| formula | symmetry | theory | result |
|---|---|---|---|
| SSeTa | P63mc | LDA | unit cell volume 117.9 Å³; number of atoms in the cell 6 |
| moly disulfide (MoS2) | R-3m | r²SCAN+rVV10 | volume of the conventional unit cell (hexagonal axes, Z = 6) 326.7 Å³; volume per atom 18.15 Å³ |
| MgHg3Se3Te | Pmm2 | PBEsol | unit cell volume 235.9 Å³; number of formula units Z 1 |
| CdCoO2 | P4/mmm | r²SCAN | unit cell volume (4 atoms) 46.40 Å³ |
| As2Ga5Sb3 | R3m | PBEsol | unit cell volume (hexagonal axes) 786.0 Å³; number of formula units Z 3 |
| Zr2TiNbN4 | P-6m2 | PBEsol | conventional cell volume 86.43 Å³; number of formula units Z 1 |
| Ga2Pd3Sn2 | Cm | PBE | unit cell volume (14 atoms) 272.2 Å³; volume per atom 19.44 Å³ |
| LaScO3 | P3m1 | PBE | conventional cell volume 70.61 Å³; number of atoms in the cell 5; volume per atom 14.12 Å³ |
| AuSbSn8 | C222 | PBEsol | unit-cell volume (20 atoms) 533.2 Å³ |
| CuNaSe | P4/nmm | r²SCAN | volume of the conventional unit cell 112.7 Å³; number of formula units Z 2; volume per atom 18.79 Å³ |
| Co6Pd3Rh | Amm2 | PBEsol | cell volume 242.5 Å³; number of formula units Z 2 |
| Y2Sc2GaN5 | R3m | PET-OMat-S (machine-learned potential) | cell volume V (hexagonal axes) 373.0 Å³; number of formula units Z 3 |
| HfIr3OsSb4Ti3 | R3m | r²SCAN | unit cell volume (hexagonal axes, Z = 3) 710.3 Å³ |
| Ga2Pd3 | P-3m1 | r²SCAN | unit cell volume (Z = 1) 79.09 Å³; volume per atom 15.82 Å³ |
| F2HfLa2O8Si2 | P-1 | PBE0 | unit cell volume 232.7 Å³; number of atoms in the cell 15 |
| Nb2Co | Fmmm | PBEsol | unit cell volume 180.4 Å³; number of formula units Z 4 |